Crystal	Symmetry	Functional	Result
Sn2HfO4	P42/mbc	MACE-MPA-0 (machine-learned potential)	unit cell volume 491.3 Å³; number of formula units Z 4; volume per atom 17.55 Å³
Ti2Cr4Si5	Ibam	r2SCAN	unit cell volume (44 atoms) 558.8 Å³; volume per atom 12.70 Å³